Computed values

RbCaBrCl2 [P4/mmm] / r²SCAN+rVV10 / theoretical band gap: 5.31 eV
LiZn2GaS4 [I-42m], at 15 GPa / HSE06 / theoretical band gap: 4.11 eV
Ti$_{2}$ZnN MAX phase, +2% biaxial strain in the (0001) plane / r²SCAN+rVV10 / theoretical band gap: 0.00 eV
B2 NiMn [Pm$\bar{3}$m] / LDA / theoretical band gap: 0.00 eV [measured: NiMn (L1_0, P4/mmm): band gap 0 eV (a metal, no gap)]
Au$_{2}$HgGeS$_{2}$Se$_{2}$ [C2] / HSE06 / theoretical band gap: 2.69 eV
Ba2Sr3CaO6 [C2/m] / r²SCAN0 / theoretical band gap: 4.79 eV
zirconium germanate [Cmmm], -0.75% biaxial strain in the (010) plane / r²SCAN / theoretical band gap: 2.03 eV
CsCl-type PdAl, +1% uniaxial strain along [111], other dimensions held / HISS / theoretical band gap: 0.00 eV